Computed values

Q: What does r²SCAN+rVV10 give for BiGaTe (Cm)?
A: The energy above the hull (EAH) is 52 meV per atom, the cohesive energy of the solid is 2.92 eV atom⁻¹, the crystal density is 6.44 g cm⁻³ and the DFT+SOC formation energy is -0.209 eV atom⁻¹.

Task: estimate the r²SCAN+U result for WScSr2O6 (R-3, no. 148).
Answer: energy above the hull (EAH) 0.0 meV per atom and crystal density 6.42 g cm⁻³

Task: estimate the r²SCAN+U result for Mn3CrO6 (P1).
Answer: energy above the hull (EAH) 72 meV per atom

Task: estimate the r²SCAN+rVV10 result for CsNCl (P21/c).
Answer: energy above the hull (EAH) 79 meV per atom, cohesive energy of the solid 3.79 eV atom⁻¹ and crystal density 2.63 g cm⁻³

Q: What does r2SCAN give for Zn2Rb3Cs3O5 (Cm, no. 8)?
A: The energy above the hull (EAH) is 14 meV per atom, the cohesive energy of the solid is 3.01 eV atom⁻¹ and the crystal density is 4.64 g cm⁻³.

Q: What does r²SCAN+U give for Mg30CuSrO32 (P4/mmm, no. 123)?
A: The energy above the hull (EAH) is 47 meV per atom and the crystal density is 3.77 g cm⁻³.

Q: What does r²SCAN+U give for IrCuCa2O6 (P-1, no. 2)?
A: The energy above the hull (EAH) is 0.0 meV per atom, the crystal density is 6.21 g cm⁻³ and the DFT+SOC formation energy is -1.922 eV atom⁻¹.

Task: estimate the r2SCAN result for Cs2SeF6 (P-3m1, no. 164).
Answer: energy above the hull (EAH) 0.0 meV per atom, cohesive energy of the solid 3.42 eV atom⁻¹ and crystal density 4.45 g cm⁻³